tetragonal Ta₃Nb (space group #123)
functional: DFT-r2SCAN
total magnetic moment per formula unit: 0.00 μB

orthorhombic NaCoF₄ (space group #65)
functional: DFT-PBE
remark: another spin order may be lower
total magnetic moment: 4.00 μB/formula unit